Crystal  Space group  Method  Bulk/shear modulus ratio  Longitudinal speed of sound [km s⁻¹]  Shear sound velocity [km s⁻¹]  Mean sound speed [km s⁻¹]  θ<sub>Debye</sub> [K]  κ<sub>L</sub>,min [W/m·K]
Au<sub>2</sub>BaSiTe<sub>4</sub>  I222  r2SCAN+rVV10  2.91  2.46  1.19  1.34  125  0.27